Calculated properties

Calculations on CdTe with MACE-MPA-0 (machine-learned potential) yield a volume of the unit cell of 294.6 Å³ and a number of atoms in the cell of 8.
Calculations on L12 ZrAl3 with vdW-DF3-opt1 yield a cell volume (Z = 1) of 67.79 Å³.
Calculations on rock-salt MgS [Fm-3m] with SevenNet-l3i5 (machine-learned potential) yield a unit cell volume (8 atoms) of 142.9 Å³.
With r²SCAN, we obtain for Sc2Pd5Pt [Pbam] a volume of the conventional unit cell (16 atoms) of 251.2 Å³.
With PET-OMat-S (machine-learned potential), we obtain for LaLu2Ga2 [I4/mmm] a volume of the unit cell (10 atoms) of 263.7 Å³.
With r²SCAN, we obtain for Li4TiO4 [Cmcm] a conventional cell volume of 355.0 Å³ and a number of formula units Z of 4.
With r²SCAN, we obtain for Ti3Co2Li3 [P-62m] a volume of the unit cell (8 atoms) of 116.6 Å³ and a volume per atom of 14.57 Å³.
With SevenNet-0 (machine-learned potential), we obtain for NpP [Fm-3m] a conventional cell volume (8 atoms) of 177.5 Å³ and a volume per atom of 22.19 Å³.
With PET-OMat-S (machine-learned potential), we obtain for AlGaMgO4 [R3m] a conventional cell volume (hexagonal axes) of 223.6 Å³ and a number of formula units Z of 3.
With r2SCAN+rVV10, we obtain for Na3AgU2Te6 [C2/m] a volume of the unit cell (Z = 2) of 741.8 Å³.
Calculations on MgVCo4Ga2 [P4/mmm] with MACE-MPA-0 (machine-learned potential) yield a cell volume of 97.73 Å³, a number of formula units Z of 1 and a volume per atom of 12.22 Å³.
Calculations on MgCu2S2Se [P3m1] with GGA-PBE yield a conventional cell volume (Z = 1) of 122.4 Å³.
With SevenNet-l3i5 (machine-learned potential), we obtain for Zr2VRe [R-3m] a unit-cell volume (hexagonal axes, 12 atoms) of 222.9 Å³.
With GGA-PBE, we obtain for NaBiRu2O6 [Cmm2] a unit cell volume (20 atoms) of 249.5 Å³.
With r²SCAN, we obtain for LiZr2N3 [Immm] a unit cell volume (Z = 2) of 140.5 Å³.
Calculations on Mg4InCrO7 [P6_3/mmc] with PBE+U yield a cell volume V of 318.5 Å³ and a number of atoms in the cell of 26.
Calculations on Nb2Pt [P4/nmm] with vdW-DF3-opt2 yield a unit-cell volume (6 atoms) of 102.3 Å³.
Calculations on In3AsSe3 [P3m1] with r2SCAN+rVV10 yield a unit cell volume (Z = 1) of 193.1 Å³ and a volume per atom of 27.59 Å³.
With r²SCAN, we obtain for ScHf2Sn [Cmcm] a unit cell volume of 348.8 Å³ and a number of formula units Z of 4.
With r²SCAN, we obtain for In5N2PSbAs [Cm] a cell volume (20 atoms) of 457.3 Å³.
With optB86b-vdW, we obtain for hexagonal WS2 a unit cell volume of 108.0 Å³ and a number of formula units Z of 2.
Calculations on Sb3As5Te6 [Pm] with LDA (remark: doubtful: it relaxed to a cell whose proportions differ from the given one's by over 8%) yield a conventional cell volume of 377.9 Å³ and a number of atoms in the cell of 14.
With r2SCAN+D4, we obtain for α-ThCl4 a cell volume of 535.0 Å³ and a number of atoms in the cell of 20.
Calculations on SrBiSbSnO6 [R3] with r²SCAN yield a cell volume (hexagonal axes) of 501.9 Å³ and a number of formula units Z of 3.